DFT results

ullmannite-type IrSbSe | r2SCAN+rVV10 | formation energy -0.6 eV/atom
alpha-PbMgNa2 | r2SCAN+rVV10 | formation energy -0.2 eV/atom
Sc3Na3Te2Se4 [R3m] | DFT-r2SCAN | formation energy -1.7 eV/atom
AcKS2 [R-3m] | DFT-HSE06 | formation energy -2.1 eV/atom